{"formula": "PtSnS₂Te₂", "sg": "P2/m", "case": "-1.2% strain applied along the [100] axis", "xc": "LDA", "remark": "doubtful: it relaxed to a cell whose proportions differ from the given one's by over 8%", "mean atomic volume [A^3/atom]": 23.4}
{"formula": "SnPbLa₂O₆", "sg": "R3̄", "xc": "PET-OMAD-S (machine-learned potential)", "mean atomic volume [A^3/atom]": 16.6}
{"formula": "Pt₆MoNb", "sg": "Pmm2", "xc": "r²SCAN", "L* value": 82, "CIELAB a*": -1, "b* (CIELAB color)": -2, "CIE 1976 a,b chroma": 2}
{"formula": "KMg₆P₇O₂₄", "sg": "P2₁/m", "xc": "r²SCAN", "hull distance [meV/atom]": 0.0, "atomisation energy per atom [eV/atom]": 5.45, "density [g/cm3]": 3.08}
{"formula": "NiPtCu2", "sg": "C2/m", "xc": "r²SCAN", "magnitude of e²qQ/h at the Cu site [MHz]": 8.30, "highest-frequency Cu NQR line [MHz]": 4.22}
{"formula": "VCaRbI₂Cl₄", "sg": "C2", "case": "spins antiparallel between neighbouring (001) planes", "xc": "GGA-PBEsol", "net magnetic moment μ [Bohr magnetons per atom]": 0.00}
{"formula": "ordered Cs₀.₄Li₀.₆At", "sg": "C2/m", "xc": "GGA-PBEsol", "remark": "without LO-TO splitting", "highest phonon wavenumber at q = 0 (without LO–TO splitting) [cm-1]": 299}
{"formula": "PdPrP", "sg": "P6₃/mmc", "xc": "r²SCAN", "Pr 5d PDOS at EF (states/eV/Pr atom)": 0.55, "Pd 4d PDOS at EF (states/eV/Pd atom)": 0.091, "P 3p PDOS at EF (states/eV/P atom)": 0.11}
{"formula": "In₂GeS₅", "sg": "P1", "xc": "r2SCANh", "theoretical VBM–CBM gap [eV]": 2.73}
{"formula": "I₂O₅ (diiodine pentoxide)", "sg": "P2₁/c", "xc": "r²SCAN", "εs": 30.2}
{"formula": "ordered GeSe₀.₇₅S₀.₂₅", "sg": "P1̄", "xc": "Boltzmann equation in r2SCAN+rVV10", "relative coherence contribution to the lattice thermal conductivity at 300 K (BTE, r2SCAN) [%]": 3.00, "κL,max/κL,min at 300 K (r2SCAN, BTE)": 4.68, "300 K lattice thermal conductivity (LTC) in the lowest-κ direction from r2SCAN Boltzmann transport calculations [W/(m·K)]": 1.51, "mean ratio of phonon line width to phonon frequency at 300 K (DFT-BTE, r2SCAN) [%]": 1.00, "average lattice thermal conductivity at 300 K from the Boltzmann transport equation with r2SCAN [W/(m·K)]": 3.99}
{"formula": "K4(CO3)2·3H2O", "sg": "C2/c", "xc": "r2SCAN+rVV10", "mean atoms-in-molecules (AIM) charge on K [e]": 0.87, "mean atoms-in-molecules (AIM) charge on H [e]": 0.62, "mean atoms-in-molecules (AIM) charge on C [e]": 2.33, "mean atoms-in-molecules (AIM) charge on O [e]": -1.32}